Computed values

tetragonal intermetallic Ba4Ga4Al (P42/n, tetragonal) | r²SCAN | formation enthalpy -0.38 eV per atom
La2NiCoO6 (P21/c) | r²SCAN+U | formation enthalpy -2.53 eV per atom
trigonal At6 V1 Zr1 (P-31m, trigonal) | r²SCAN+rVV10 | formation enthalpy -0.72 eV per atom
tetragonal lanthanum indium germanide (La2InGe2) (P4/mbm, tetragonal) | r²SCAN+rVV10 | formation enthalpy -0.88 eV per atom
PbSc2S4 (R-3m) | DFT-LDA | formation enthalpy -1.56 eV per atom
RbInAs (P21/c) | r²SCAN+rVV10 | formation enthalpy -0.48 eV per atom
tetragonal lanthanum palladium zinc silicide (LaPdZnSi2) (I-4m2, tetragonal) | GGA-PBEsol | formation enthalpy -0.81 eV per atom
tetragonal manganese iron chromium nitride (Mn4FeCr7N12) (P4mm, tetragonal) | r²SCAN | formation enthalpy -0.68 eV per atom
orthorhombic potassium silver fluoride (KAg3F6) (Cmmm, orthorhombic) | r²SCAN | formation enthalpy -1.65 eV per atom
cubic hafnium ruthenium carbide (Hf2Ru6C) (Fm-3m, cubic) | GGA-PBEsol | formation enthalpy -0.34 eV per atom
ScNi2P2 (P4/nmm) | r²SCAN | formation enthalpy -0.94 eV per atom
rhombohedral aluminum molybdenum oxide (Al6MoO12) (R-3, rhombohedral) | BLYP (remark: doubtful: it includes the strain energy of another functional's geometry) | formation enthalpy -2.83 eV per atom
CsCl-type RuSi (Pm-3m) | HSE | formation enthalpy -0.84 eV per atom [lab value: RuSi (phase not stated): formation enthalpy -84.098 kJ/mol]
triclinic lithium neptunium oxide (Li6Np2O7) (P-1, triclinic) | r²SCAN | formation enthalpy -2.63 eV per atom
orthorhombic praseodymium gallium germanide (Pr2Ga2Ge) (Cmcm, orthorhombic) | r²SCAN | formation enthalpy -0.86 eV per atom
tetragonal lanthanum iridium platinum carbide (La2IrPtC) (P4/mmm, tetragonal) | r²SCAN | formation enthalpy -0.77 eV per atom
FeCdSn5 (Ama2) | PET-OMat-S (machine-learned potential) | formation enthalpy 0.08 eV per atom
monoclinic C6H14ClNO5 (P21, monoclinic) | r²SCAN+rVV10 | formation enthalpy -0.57 eV per atom
rhombohedral Mn1 O24 P6 W3 (R3, rhombohedral) | r²SCAN+U | formation enthalpy -2.33 eV per atom
triclinic intermetallic Zr4Mo (P-1, triclinic) | r²SCAN | formation enthalpy 0.05 eV per atom
Sc5Ga (Cm) | r²SCAN | formation enthalpy -0.19 eV per atom
tetragonal intermetallic Co3RuNi2Ga6 (I4mm, tetragonal) | r²SCAN (remark: doubtful: it includes the strain energy of another functional's geometry) | formation enthalpy -0.29 eV per atom
tetragonal zinc indium gallium telluride (ZnInGaTe4) (I-4, tetragonal) | r²SCAN+rVV10 | formation enthalpy -0.46 eV per atom
monoclinic AsCl5 (arsenic pentachloride) (P21/c, monoclinic) | optPBE-vdW (remark: doubtful: it includes the strain energy of another functional's geometry) | formation enthalpy -0.60 eV per atom